First-principles data

| crystal | space group | case | method | longest Hg–neighbour distance in the first coordination sphere [Å] | out-of-plane strain normal to (001) [%] |
|---|---|---|---|---|---|
| HgCs2Se2 | C2/m | -1.2% biaxial strain in the (001) plane | DFT-PBEsol | 2.429 | 1.055 |